Simulation summary

Task: estimate the PET-OMat-S+D3(BJ) (machine-learned potential) result for ZnGeO3 (zinc metagermanate) in Amm2.
Answer: unit cell volume 145.3 Å³ and number of atoms in the cell 10

Q: What does r²SCAN+U give for hollandite RbCr4O8?
A: The unit cell volume is 285.7 Å³ and the number of formula units Z is 2.

Q: What does r2SCAN meta-GGA give for YCoZn4 in P-6m2?
A: The unit cell volume (6 atoms) is 95.58 Å³.

Task: estimate the PBE+U result for Ti4Mn2Ag3O13 in C2/m.
Answer: unit cell volume 525.4 Å³ and number of formula units Z 2

Q: What does r²SCAN+rVV10 give for Rb2Bi2USe6 in C2/m?
A: The unit cell volume (Z = 2) is 744.3 Å³.

Q: What does rev-vdW-DF2 give for SOI2 in P21/m?
A: The unit-cell volume (Z = 2) is 235.2 Å³.

Task: estimate the SCAN result for cooperite (platinum(II) sulfide).
Answer: volume of the unit cell 72.62 Å³ and number of formula units Z 2

Task: estimate the GGA-PBEsol result for NbN (niobium nitride) in Fm-3m.
Answer: cell volume V (8 atoms) 84.14 Å³